Computed values

r2SCAN+rVV10 with HSE06 band edges run on lanthanum oxychloride/phosphorene vdW heterojunction finished: electron barrier from phosphorene into LaOCl = 1.67 eV
r2SCAN+rVV10 with HSE06 band edges run on CdPSe3/molybdenum disulfide vdW heterojunction finished: electron barrier from MoS2 into CdPSe3 = 0.282 eV
r2SCAN+rVV10 with HSE06 band edges run on CaFI/molybdenum trioxide vdW heterojunction (remark: unreliable, as it has next to no gap) finished: electron barrier from MoO3 into CaFI = 4.42 eV
r2SCAN+rVV10 with HSE06 band edges run on BiOCl on Mo0.25W0.75S2 finished: electron barrier from Mo0.25W0.75S2 into BiOCl = -0.763 eV
r2SCAN+rVV10 with HSE06 band edges run on W0.25Mo0.75S2/gallium(II) sulfide vdW heterojunction finished: electron barrier from GaS into W0.25Mo0.75S2 = -0.559 eV
r2SCAN+rVV10 with HSE06 band edges run on tin disulfide/tungsten sulfoselenide vdW heterojunction finished: electron barrier from WSeS into SnS2 = -0.905 eV
r2SCAN+rVV10 with HSE06 band edges run on lanthanum oxyiodide/antimony triiodide vdW heterojunction finished: electron barrier from SbI3 into LaOI = 1.55 eV
r2SCAN+rVV10 with HSE06 band edges run on germanium selenide/tin monosulfide vdW heterojunction finished: electron barrier from SnS into GeSe = -0.198 eV
r2SCAN+rVV10 with HSE06 band edges run on ZrSeS/hafnium nitride chloride vdW heterojunction finished: electron barrier from HfNCl into ZrSeS = -0.806 eV
r2SCAN+rVV10 with HSE06 band edges run on platinum dioxide/MoSi2N4 vdW heterojunction finished: electron barrier from MoSi2N4 into PtO2 = -1.21 eV
r2SCAN+rVV10 with HSE06 band edges run on titanium nitride bromide/molybdenum disulfide vdW heterojunction finished: electron barrier from MoS2 into TiNBr = -1.21 eV
r2SCAN+rVV10 with HSE06 band edges run on phosphorene on Mo0.75W0.25S2 finished: electron barrier from Mo0.75W0.25S2 into phosphorene = 0.230 eV